Computed values

## SrGeS2 in No. 26, at 600 K
r²SCAN results
lattice thermal conductivity (kL): 1.2 W/(m K)
isotopically pure lattice thermal conductivity: 1.2 W/(m K)
κ_lat (grain size 100 nm): 1.1 W/(m K)
phonon thermal diffusivity Dph: 0.70 mm²/s
volumetric specific heat at constant volume: 1.73 MJ/(m³ K)
heat-capacity-weighted mean anharmonic linewidth relative to frequency (%): 7.9

## Sr10MgRu4O20 (strontium magnesium ruthenium oxide) in No. 87, at 300 K
r²SCAN results
lattice thermal conductivity (kL): 3.7 W/(m K)
isotopically pure lattice thermal conductivity: 3.7 W/(m K)
κ_lat (grain size 100 nm): 2.7 W/(m K)
phonon thermal diffusivity Dph: 1.5 mm²/s
volumetric specific heat at constant volume: 2.49 MJ/(m³ K)
heat-capacity-weighted mean anharmonic linewidth relative to frequency (%): 2.6

## AcBrClF in R3m, at 300 K
r2SCAN+rVV10 results
lattice thermal conductivity (kL): 2.5 W/(m K)
isotopically pure lattice thermal conductivity: 2.5 W/(m K)
κ_lat (grain size 100 nm): 1.8 W/(m K)
phonon thermal diffusivity Dph: 1.7 mm²/s
volumetric specific heat at constant volume: 1.45 MJ/(m³ K)
heat-capacity-weighted mean anharmonic linewidth relative to frequency (%): 2.5

## SrInAlTe4 in P4/nbm, at 600 K
r2SCAN+rVV10 results
κL along a: 0.73 W/(m K)
lattice thermal conductivity κl in the b direction: 0.73 W/(m K)
lattice thermal conductivity κl in the c direction: 1.2 W/(m K)

## In6ReO12 (indium rhenium oxide) in No. 148, at 300 K
r²SCAN results
κL along a: 1.8 W/(m K)
lattice thermal conductivity κl in the b direction: 1.8 W/(m K)
lattice thermal conductivity κl in the c direction: 2.6 W/(m K)

## CuMnCrS4 (copper manganese chromium sulfide) in No. 74, at 600 K
r²SCAN results
remark: metallic, and in good metals electrons carry most of the heat; the lattice part leaves out scattering by electrons, so may be too high
κL along a: 6.5 W/(m K)
lattice thermal conductivity κl in the b direction: 6.7 W/(m K)
lattice thermal conductivity κl in the c direction: 7.1 W/(m K)

## scheelite-type CaCrO4, at 300 K
r²SCAN results
lattice thermal conductivity (kL): 3.5 W/(m K)
isotopically pure lattice thermal conductivity: 3.5 W/(m K)
κ_lat (grain size 100 nm): 3.0 W/(m K)
phonon thermal diffusivity Dph: 1.4 mm²/s
volumetric specific heat at constant volume: 2.46 MJ/(m³ K)
heat-capacity-weighted mean anharmonic linewidth relative to frequency (%): 2.5

## Ba2ZrF8 in Pnma, at 300 K
r²SCAN results
lattice thermal conductivity (kL): 1.2 W/(m K)
isotopically pure lattice thermal conductivity: 1.2 W/(m K)
κ_lat (grain size 100 nm): 1.1 W/(m K)
phonon thermal diffusivity Dph: 0.48 mm²/s
volumetric specific heat at constant volume: 2.45 MJ/(m³ K)
heat-capacity-weighted mean anharmonic linewidth relative to frequency (%): 5.5

## La2CuN2F2 in I4/mmm, at 300 K
r²SCAN results
remark: metallic, and in good metals electrons carry most of the heat; the lattice part leaves out scattering by electrons, so may be too high
lattice thermal conductivity (kL): 5.5 W/(m K)
isotopically pure lattice thermal conductivity: 5.5 W/(m K)
κ_lat (grain size 100 nm): 4.0 W/(m K)
phonon thermal diffusivity Dph: 2.2 mm²/s
volumetric specific heat at constant volume: 2.45 MJ/(m³ K)
heat-capacity-weighted mean anharmonic linewidth relative to frequency (%): 3.0

## Li3SrMnN3 (lithium strontium manganese nitride) in No. 148, at 600 K
r²SCAN results
lattice thermal conductivity (kL): 2.3 W/(m K)
isotopically pure lattice thermal conductivity: 2.3 W/(m K)
κ_lat (grain size 100 nm): 1.9 W/(m K)
phonon thermal diffusivity Dph: 0.71 mm²/s
volumetric specific heat at constant volume: 3.28 MJ/(m³ K)
heat-capacity-weighted mean anharmonic linewidth relative to frequency (%): 5.0

## CoTaTe2 in P3m1, at 600 K
r2SCAN+rVV10 results
κL along a: 9.7 W/(m K)
lattice thermal conductivity κl in the b direction: 9.7 W/(m K)
lattice thermal conductivity κl in the c direction: 1.2 W/(m K)

## ScRhTe in F-43m, at 300 K
r²SCAN results
lattice thermal conductivity (kL): 13 W/(m K)
isotopically pure lattice thermal conductivity: 13 W/(m K)
κ_lat (grain size 100 nm): 7.7 W/(m K)
phonon thermal diffusivity Dph: 6.9 mm²/s
volumetric specific heat at constant volume: 1.90 MJ/(m³ K)
heat-capacity-weighted mean anharmonic linewidth relative to frequency (%): 0.49